MgZn₄O₅ (space group P3m1, no. 156) | r2SCAN+rVV10 | magnetic moment 0.00 μB/formula unit
La₄Cu₆MnS₁₀ (space group P1̄, no. 2) | HSEsol (remark: in its own antiferromagnetic order) | total spin moment per formula unit 0.00 μB
Na₃UF₈ (space group I4/mmm, no. 139) | r2SCAN+U (remark: the magnetic order is undecided) | magnetic moment 1.00 μB per formula unit
Mg3ZnS4 (space group Pm-3m) | DFT (r2SCAN) | net moment per formula unit 0.00 μB
Cu₅Au₄Al (space group P1̄, no. 2) | DFT (r2SCAN) | net moment 0.00 μB/formula unit
Li₄Ga₂Si₂O₉ (space group P1, no. 1) | DFT (r2SCAN) | net magnetisation 0.00 μB per formula unit
Fe8Cu2Zn3B4 (space group Cmmm) | DFT-PBE (remark: another spin order may be lower) | magnetic moment 11.2 μB per formula unit
CdZnInAlAs2S2 (space group P21) | DFT (r2SCAN) | magnetic moment 0.00 μB per formula unit
LiNiMo2O8 (space group C2/c) | DFT (r2SCAN) (remark: another spin order may be lower) | magnetic moment 3.0 μB/formula unit
LiFeSeS (space group I2₁2₁2₁, no. 24) | r2SCAN+rVV10 | net moment 0.00 μB/formula unit
Ca₂SnGe₅Se₈ (space group Cmmm, no. 65) | r2SCAN+rVV10 | net magnetic moment 0.00 μB/formula unit
Na2Mg2NiGa (space group Fmmm) | DFT-PBE | net magnetic moment 0.00 μB/formula unit
Co₅Ni₃B₇ (space group Imm2, no. 44) | DFT (r2SCAN) | net moment per formula unit 0.00 μB
Cu₃InO₆ (space group C2/m, no. 12) | DFT (r2SCAN) (remark: the magnetic order is undecided) | magnetic moment 1.34 μB/formula unit
RuCo₇ (space group Cmm2, no. 35) | LAK (remark: another spin order may be lower) | net moment 13.90 μB/formula unit
cubic SrVO₃ | DFT (r2SCAN) | net moment 1.0 μB/formula unit
Ag4Si (space group I4/m) | DFT (r2SCAN) | total magnetic moment per formula unit 0.00 μB
SrRh₂O₆ (space group P3̄1m, no. 162) | TPSS (remark: other calculations of this phase find no net moment) | total spin moment 2.50 μB/formula unit
Mg₆MoTe₃₅O₇₈ (space group P1, no. 1) | DFT (r2SCAN) (remark: the magnetic order is undecided) | total spin moment per formula unit 2.00 μB
Pb2ThZrO6 (space group Pmma) | hybrid DFT (HSE06) | total magnetic moment per formula unit 0.00 μB
AgBiS2 (space group Fd-3m) | r2SCAN+rVV10 | magnetic moment 0.00 μB per formula unit
SrHfTeO₆ (space group P312, no. 149) | DFT (r2SCAN) | total magnetic moment 0.00 μB per formula unit
BaGa₂O₃S (space group Imm2, no. 44) | r2SCANh | magnetic moment per formula unit 0.00 μB
Sc₅Ru (space group C2/m, no. 12) | r2SCAN+rVV10 | magnetic moment per formula unit 0.00 μB
RaNb₂O₆ (space group P2₁/c, no. 14) | DFT (r2SCAN) | magnetic moment 0.00 μB/formula unit
RbV₃Cl₁₂ (space group P3̄, no. 147) | r2SCAN+U+rVV10 | magnetic moment 4.0 μB/formula unit
Tl₃TaS₂ (space group R3m, no. 160) | rev-vdW-DF2 | net magnetic moment 0.00 μB per formula unit
FePd8Ga2 (space group C2/m) | DFT (r2SCAN) | net magnetic moment 3.92 μB per formula unit
YTh₆Au₃ (space group P6₃mc, no. 186) | DFT (r2SCAN) | M_tot per f.u. 0.00 μ_B
RbSrBr3 (space group Pnma) | r2SCAN+rVV10 | total spin moment per formula unit 0.00 μB
KUO3 (space group Pm-3m) | hybrid DFT (HSE06) (remark: other calculations of this phase find no net moment) | total magnetic moment 1.0 μB per formula unit
PdNb3S6 (space group P6322) | DFT (r2SCAN) | net moment 0.00 μB/formula unit